First-principles data

post-perovskite IrCaO3; PBEsol (remark: other calculations of this phase find no net moment); magnetic moment per formula unit: 0.67 μB
Pd2PtGa (P4/mbm); r2SCAN; total magnetic moment per formula unit: 0.00 μB
Mn3WO6 (R3); PBEsol; magnetic moment: 5.0 μB/formula unit
PbTaS2 (P63/mmc); r2SCAN+rVV10; net magnetic moment: 0.00 μB per formula unit
LiCdVO4 (lithium cadmium vanadium oxide) (P4322); r2SCAN; total spin moment per formula unit: 0.00 μB
Ti-Co-Cu compound TiCo4Cu (F-43m); LDA (remark: doubtful); net magnetic moment per f.u.: 3.58 μB
LiCuGa2Te4 (I-4); HSE06; total magnetic moment: 0.00 μB per formula unit
Mn-Co-Ni-Al compound Mn4CoNiAl2 (P-4m2); PBEsol (remark: doubtful; another spin order may be lower); total spin moment per formula unit: 3.71 μB
Ru-Cr-Ga compound Ru2CrGa (P4/mmm); r2SCAN; total magnetic moment: 0.00 μB/formula unit
TiPt6Ge6 (titanium platinum germanide) (P6/mmm); HISS (remark: another spin order may be lower); total spin moment: 2.08 μB per formula unit
KCl5 (potassium chloride) (Cm); rev-vdW-DF2; magnetic moment: 0.00 μB/formula unit
Ti-V-Ru compound Ti2V2Ru (I4/mmm); OFR2; magnetic moment: 0.00 μB/formula unit
Co-Al compound Co2Al (P-3m1); LDA; net magnetic moment: 1.89 μB/formula unit
BaSb (barium antimonide) (Immm); r2SCAN+rVV10; total spin moment: 0.00 μB/formula unit
InBS3 (Cc); r2SCAN+rVV10; total magnetic moment: 0.00 μB/formula unit
In2Ga3N5 (indium gallium nitride) (P42/mmc); r2SCAN; total magnetic moment: 0.00 μB per formula unit